Simulation summary

Within r2SCAN, Hf3Mn2Al [P4/mmm] is found to have an electrons per atom (filled shells, Hf 5d) of 3.1, a band centre from the Fermi level (filled shells, Hf 5d) of -1.99 eV, an electrons per atom (filled shells, Mn 3d) of 6.0, a band centre from the Fermi level (filled shells, Mn 3d) of -1.11 eV, an electrons per atom (filled shells, Al 3p) of 2.4 and a band centre from the Fermi level (filled shells, Al 3p) of -2.75 eV. CsRe(PO₄)₂ [P3̄] was studied in r2SCAN, where its electrons per atom (filled shells, O 2p) equals 5.0 and its band centre from the valence band top (filled shells, O 2p) equals -4.51 eV. Sc3TaIr4 [I4/mmm] was studied in r2SCAN, where its electrons per atom (filled shells, Sc 3d) equals 1.9, its band centre from the Fermi level (filled shells, Sc 3d) equals -3.33 eV, its electrons per atom (filled shells, Ta 5d) equals 3.8, its band centre from the Fermi level (filled shells, Ta 5d) equals -3.88 eV, its electrons per atom (filled shells, Ir 5d) equals 8.0 and its band centre from the Fermi level (filled shells, Ir 5d) equals -3.49 eV. Y₃RhSn₃Ge₂ [P6̄2m] was studied in r2SCAN, where its electrons per atom (filled shells, Sn 5p) equals 2.6, its band centre from the Fermi level (filled shells, Sn 5p) equals -3.67 eV, its electrons per atom (filled shells, Ge 4s) equals 1.4, its band centre from the Fermi level (filled shells, Ge 4s) equals -8.79 eV, its electrons per atom (filled shells, Ge 4p) equals 3.0 and its band centre from the Fermi level (filled shells, Ge 4p) equals -3.10 eV. IrPd2Sb6 [P-31m] was studied in r2SCAN, where its electrons per atom (filled shells, Sb 5p) equals 3.2 and its band centre from the Fermi level (filled shells, Sb 5p) equals -3.19 eV. C₈H₂Mn₂O₆ [R3̄] was studied in r2SCAN+rVV10, where its electrons per atom (filled shells, Mn 3d) equals 5.2, its band centre from the valence band top (filled shells, Mn 3d) equals -2.30 eV, its electrons per atom (filled shells, H 1s) equals 0.7, its band centre from the valence band top (filled shells, H 1s) equals -6.55 eV, its electrons per atom (filled shells, C 2p) equals 2.3 and its band centre from the valence band top (filled shells, C 2p) equals -5.95 eV. TlAg₃TiTe₄ [P4̄3m] was studied in r2SCAN+rVV10, where its electrons per atom (filled shells, Tl 6s) equals 1.9, its band centre from the valence band top (filled shells, Tl 6s) equals -4.87 eV, its electrons per atom (filled shells, Tl 6p) equals 1.1, its electrons per atom (filled shells, Ag 4d) equals 9.9, its band centre from the valence band top (filled shells, Ag 4d) equals -3.94 eV and its electrons per atom (filled shells, Ti 3d) equals 2.9. Within r2SCAN, LiTaO3 [Pnma] is found to have an electrons per atom (filled shells, Ta 5d) of 2.3, a band centre from the valence band top (filled shells, Ta 5d) of -3.46 eV, an electrons per atom (filled shells, O 2p) of 5.0 and a band centre from the valence band top (filled shells, O 2p) of -1.99 eV. Ba3YPd2O9 [P-3m1] was studied in r2SCAN, where its electrons per atom (filled shells, Ba 5p) equals 5.9, its band centre from the Fermi level (filled shells, Ba 5p) equals -10.58 eV, its electrons per atom (filled shells, Y 4d) equals 1.4, its band centre from the Fermi level (filled shells, Y 4d) equals -2.91 eV, its electrons per atom (filled shells, Pd 4d) equals 7.7 and its band centre from the Fermi level (filled shells, Pd 4d) equals -4.15 eV. Within r2SCAN, CaRh3Zn2 [P6/mmm] is found to have an electrons per atom (filled shells, Rh 4d) of 8.6, a band centre from the Fermi level (filled shells, Rh 4d) of -1.89 eV, an electrons per atom (filled shells, Zn 3d) of 10 and a band centre from the Fermi level (filled shells, Zn 3d) of -6.95 eV. Within r2SCAN+rVV10, Na₃Sc₂PaTe₆ [C2/m] is found to have an electrons per atom (filled shells, Sc 3d) of 1.7, a band centre from the Fermi level (filled shells, Sc 3d) of -3.12 eV, an electrons per atom (filled shells, Pa 6d) of 2.6, an electrons per atom (filled shells, Pa 5f) of 1.9, a band centre from the Fermi level (filled shells, Pa 5f) of -1.16 eV and an electrons per atom (filled shells, Te 5s) of 1.7. Within r2SCAN, Hf₂Co₂Ir₂ZnAl [P4̄m2] is found to have an electrons per atom (filled shells, Zn 3d) of 9.9, a band centre from the Fermi level (filled shells, Zn 3d) of -6.99 eV, an electrons per atom (filled shells, Al 3p) of 2.4 and a band centre from the Fermi level (filled shells, Al 3p) of -3.65 eV. Sc₂SiSb [Cmcm] was studied in r2SCAN, where its electrons per atom (filled shells, Sb 5p) equals 3.9 and its band centre from the Fermi level (filled shells, Sb 5p) equals -2.65 eV. Sc₄GeC₂As [P6̄m2] was studied in r2SCAN, where its electrons per atom (filled shells, Sc 3d) equals 1.7, its electrons per atom (filled shells, Ge 4s) equals 1.6, its band centre from the Fermi level (filled shells, Ge 4s) equals -7.90 eV, its electrons per atom (filled shells, Ge 4p) equals 2.9, its band centre from the Fermi level (filled shells, Ge 4p) equals -1.92 eV and its electrons per atom (filled shells, C 2p) equals 3.5. Within r2SCAN, Rb₂YbP₂O₇ [C2/c] is found to have an electrons per atom (filled shells, Rb 4p) of 5.9, a band centre from the Fermi level (filled shells, Rb 4p) of -14.32 eV, an electrons per atom (filled shells, Yb 5d) of 0.7, a band centre from the Fermi level (filled shells, Yb 5d) of -8.33 eV and a band centre from the Fermi level (filled shells, Yb 4f) of -0.05 eV. Rb₃Pm₂ErO₆ [C2/m] was studied in r2SCAN, where its electrons per atom (filled shells, Rb 4p) equals 5.9, its band centre from the valence band top (filled shells, Rb 4p) equals -9.95 eV, its electrons per atom (filled shells, Pm 5d) equals 1.3, its band centre from the valence band top (filled shells, Pm 5d) equals -1.53 eV, its electrons per atom (filled shells, Er 5d) equals 1.2 and its band centre from the valence band top (filled shells, Er 5d) equals -1.48 eV. Within r2SCAN, LiBaLuO3 [Cmcm] is found to have an electrons per atom (filled shells, O 2p) of 5.2 and a band centre from the valence band top (filled shells, O 2p) of -1.70 eV. La₂IrIn [P4/mmm] was studied in r2SCAN, where its electrons per atom (filled shells, In 5s) equals 1.3, its band centre from the Fermi level (filled shells, In 5s) equals -5.16 eV, its electrons per atom (filled shells, In 5p) equals 2.0 and its band centre from the Fermi level (filled shells, In 5p) equals -1.46 eV. SrRhPdAs₂ [I4̄m2] was studied in r2SCAN, where its electrons per atom (filled shells, As 4p) equals 3.7 and its band centre from the Fermi level (filled shells, As 4p) equals -4.11 eV. Y₃Ni₂Sn₄ [C2/m] was studied in r2SCAN, where its electrons per atom (filled shells, Sn 5p) equals 3.0 and its band centre from the Fermi level (filled shells, Sn 5p) equals -2.67 eV. K2BaAcF8 [I-4m2] was studied in r2SCAN, where its electrons per atom (filled shells, Ac 5f) equals 0.4, its band centre from the Fermi level (filled shells, Ac 5f) equals -0.86 eV, its electrons per atom (filled shells, F 2p) equals 5.6 and its band centre from the Fermi level (filled shells, F 2p) equals -0.76 eV. Co₂TaGa [Fm3̄m] was studied in r2SCAN, where its electrons per atom (filled shells, Ga 4p) equals 2.7 and its band centre from the Fermi level (filled shells, Ga 4p) equals -3.88 eV. Zr₄AuZnC₂ [P6̄m2] was studied in r2SCAN, where its electrons per atom (filled shells, Zr 4d) equals 3.0, its band centre from the Fermi level (filled shells, Zr 4d) equals -2.40 eV, its electrons per atom (filled shells, Au 5d) equals 9.6, its band centre from the Fermi level (filled shells, Au 5d) equals -4.86 eV, its electrons per atom (filled shells, Zn 3d) equals 9.9 and its band centre from the Fermi level (filled shells, Zn 3d) equals -6.78 eV. Ga4SiSe7 [Pc] was studied in r2SCAN+rVV10, where its electrons per atom (filled shells, Ga 4s) equals 1.0, its band centre from the valence band top (filled shells, Ga 4s) equals -7.31 eV, its electrons per atom (filled shells, Ga 4p) equals 1.7, its electrons per atom (filled shells, Si 3p) equals 2.0, its electrons per atom (filled shells, Se 4p) equals 4.4 and its band centre from the valence band top (filled shells, Se 4p) equals -2.75 eV.